Q: What does r²SCAN give for Li8PuO6 (#148)?
A: The specific heat capacity at constant volume c_V (T = 298 K) is 0.704 J/(g K).

Q: What does r2SCAN+rVV10 give for GaPSe3S (#1)?
A: The specific heat capacity at constant volume c_V (T = 298 K) is 0.364 J/(g K).

Q: What does r²SCAN give for BaNd2CoS5 (#140)?
A: The specific heat capacity at constant volume c_V (T = 298 K) is 0.324 J/(g K).

Q: What does r2SCAN+rVV10 give for Ba4PbCl10 (#166)?
A: The specific heat capacity at constant volume c_V (T = 298 K) is 0.326 J/(g K).

Q: What does r²SCAN give for Na2GeO3 (Cmc21)?
A: The specific heat capacity at constant volume c_V (T = 298 K) is 0.705 J/(g K).

Q: What does r²SCAN give for rock-salt thulium mononitride?
A: The specific heat capacity at constant volume c_V (T = 298 K) is 0.226 J/(g K).

Task: estimate the r²SCAN result for alpha-gadolinium disilicate.
Answer: specific heat capacity at constant volume c_V (T = 298 K) 0.392 J/(g K)

Task: estimate the r2SCAN+rVV10 result for InIrF6 (#12).
Answer: specific heat capacity at constant volume c_V (T = 298 K) 0.390 J/(g K)

Q: What does r²SCAN give for Ag2BeGeO4 (#82)?
A: The specific heat capacity at constant volume c_V (T = 298 K) is 0.413 J/(g K).

Task: estimate the r²SCAN result for Gd3AlO6 (#36).
Answer: specific heat capacity at constant volume c_V (T = 298 K) 0.327 J/(g K)

Task: estimate the r²SCAN result for ZnAuF5 (#2).
Answer: specific heat capacity at constant volume c_V (T = 298 K) 0.412 J/(g K)

Task: estimate the r²SCAN result for Al2GeS (I-42d).
Answer: specific heat capacity at constant volume c_V (T = 298 K) 0.550 J/(g K)

Task: estimate the r²SCAN result for Ca4YO(BO3)3 (Cm).
Answer: specific heat capacity at constant volume c_V (T = 298 K) 0.697 J/(g K)

Task: estimate the r2SCAN+U result for MgVSi2O6 (#15).
Answer: specific heat capacity at constant volume c_V (T = 298 K) 0.716 J/(g K)